According to DFT-r2SCAN, EuPt4B in P6/mmm has a net moment of 1.11 μB/atom. According to DFT-r2SCAN, rhombohedral MgCu$_4$As$_2$ in R$\bar{3}$m, no. 166 has a net moment of 0.00 μB/atom. Measurements on YCo3 (phase not stated) find a saturation moment per atom of 0.38 μB (4.2 K, crystalline compound). At the DFT-r2SCAN level, orthorhombic YCo$_3$ in Cmcm, no. 63 (remark: the magnetic order is undecided) shows a net moment of 1.11 μB/atom. According to DFT-r2SCAN, tetragonal LuAsO$_4$ in I4$_1$/amd, no. 141 has a net moment of 0.00 μB/atom. According to DFT (LDA), hexagonal RbAuPo in P6$_3$/mmc, no. 194 has a net moment of 0.00 μB/atom. According to r2SCAN+rVV10, Eu3PI3 in Cc has a net moment of 3.00 μB/atom. At the r2SCAN+rVV10 level, tetragonal MgAuSb in P4/nmm, no. 129 shows a net moment of 0.00 μB/atom. At the DFT-r2SCAN level, rhombohedral CsLa$_3$O$_5$ in R3m, no. 160 shows a net moment of 0.00 μB/atom. At the r2SCAN+rVV10 level, monoclinic Mn$_2$TaAs$_2$F$_3$ in Cm, no. 8 shows a net moment of 0.00 μB/atom. At the DFT-r2SCAN level, orthorhombic Th$_3$C in Immm, no. 71 shows a net moment of 0.00 μB/atom. According to DFT-r2SCAN, rhombohedral Mg$_2$TiO$_4$ in R3m, no. 160 has a net moment of 0.00 μB/atom. According to DFT-r2SCAN, rhombohedral KLaF$_4$ in R$\bar{3}$m, no. 166 has a net moment of 0.00 μB/atom.